Simulation summary

Crystal  Symmetry  Functional  Remark  Result
TlAl2AsO6  P-3, #147  r²SCAN+rVV10  -  volume of the conventional unit cell (20 atoms) 242.2 Å³
Pt2PdGa  Fmmm  DFT (PBEsol)  -  volume of the conventional unit cell (32 atoms) 467.8 Å³
In2Ga4P3Bi3  P3m1, #156  DFT (PBEsol)  -  volume of the conventional unit cell (12 atoms) 329.0 Å³; volume per atom 27.42 Å³
AgZnAsO4  P63, #173  r2SCAN meta-GGA  -  volume of the conventional unit cell 590.1 Å³; number of atoms in the cell 42; volume per atom 14.05 Å³
In2Ga3Al2N7  R3m, #160  HSE06 hybrid DFT  -  volume of the conventional unit cell (hexagonal axes, 42 atoms) 512.9 Å³
Sc2Co3Ga  R-3m  r²SCAN+rVV10  -  volume of the conventional unit cell (hexagonal axes, Z = 3) 247.1 Å³
TbAl2Ge2  P-3m1, #164  r2SCAN meta-GGA  -  volume of the conventional unit cell (5 atoms) 103.5 Å³
Hf4Ir3Au  Pm, #6  r2SCAN meta-GGA  -  volume of the conventional unit cell (Z = 1) 146.7 Å³
CrGeAl2  I4/mmm, #139  MACE-MPA-0 (machine-learned potential)  -  volume of the conventional unit cell 113.9 Å³; number of atoms in the cell 8
BaAcMnO4  I4mm, #107  r²SCAN+U  -  volume of the conventional unit cell 209.2 Å³; number of formula units Z 2
Ba2MgMoO6  P-3m1  r2SCAN meta-GGA  -  volume of the conventional unit cell (30 atoms) 408.3 Å³; volume per atom 13.61 Å³
F  Cmce, #64  HSE06+D3  -  volume of the conventional unit cell (8 atoms) 124.7 Å³; volume per atom 15.59 Å³
Sn  R-3, #148  SevenNet-l3i5 (machine-learned potential)  doubtful: this method may have relaxed the cell to another structure than the given one  volume of the conventional unit cell (hexagonal axes, 24 atoms) 779.6 Å³; volume per atom 32.48 Å³
Pt3Al  Fm-3m, #225  r2SCAN meta-GGA  -  volume of the conventional unit cell 241.6 Å³; number of formula units Z 4; volume per atom 15.10 Å³
orthorhombic SrCuO2  -  r2SCAN meta-GGA  -  volume of the conventional unit cell 229.1 Å³; number of formula units Z 4; volume per atom 14.32 Å³
Sc3PbC  Pm-3m, #221  r2SCAN meta-GGA  -  volume of the conventional unit cell 93.95 Å³; number of atoms in the cell 5; volume per atom 18.79 Å³
Fe5Ge  P4/mmm, #123  r2SCAN meta-GGA  -  volume of the conventional unit cell (6 atoms) 72.88 Å³; volume per atom 12.15 Å³
LuAuSn  F-43m  r2SCAN meta-GGA  -  volume of the conventional unit cell 287.9 Å³; number of atoms in the cell 12
Ca3ReC3  P63/m  r2SCAN meta-GGA  -  volume of the conventional unit cell 267.0 Å³; number of formula units Z 2
Ta4P4TeSe3  C2, #5  HSE06 hybrid DFT  -  volume of the conventional unit cell 425.8 Å³; number of formula units Z 2
HfSnO4  P-4m2  DFT (PBE)  -  volume of the conventional unit cell 69.82 Å³; number of atoms in the cell 6
Gd3Pd2Rh4In3  Imm2, #44  HSE06 hybrid DFT  -  volume of the conventional unit cell (Z = 2) 450.6 Å³
U4ReOsAl6  P-3m1, #164  r2SCAN meta-GGA  doubtful  volume of the conventional unit cell (12 atoms) 226.0 Å³
NbCuAg  P4/nmm, #129  r2SCAN meta-GGA  -  volume of the conventional unit cell 187.4 Å³; number of atoms in the cell 12
D022 VNi3  I4/mmm, #139  HSEsol  -  volume of the conventional unit cell 84.32 Å³; number of formula units Z 2
Ce4Mn4SiGe3  I4mm, #107  SG4  -  volume of the conventional unit cell 440.8 Å³; number of formula units Z 2
TiW2N3  P63mc  DFT (PBEsol)  -  volume of the conventional unit cell (Z = 2) 139.9 Å³; volume per atom 11.66 Å³
BiGaSb2S6  R3m, #160  r²SCAN+D3(BJ)-ATM  -  volume of the conventional unit cell (hexagonal axes, 30 atoms) 702.8 Å³
WMn2  Fd-3m, #227  r2SCAN meta-GGA  -  volume of the conventional unit cell 291.4 Å³; number of atoms in the cell 24
PbC11  P-6m2, #187  rev-vdW-DF2  -  volume of the conventional unit cell 139.3 Å³; number of atoms in the cell 12
YScInN3  P3m1, #156  DFT (PBEsol)  -  volume of the conventional unit cell (Z = 1) 75.98 Å³
Mg2AuAg  Fm-3m, #225  vdW-DF2  -  volume of the conventional unit cell (16 atoms) 310.0 Å³; volume per atom 19.38 Å³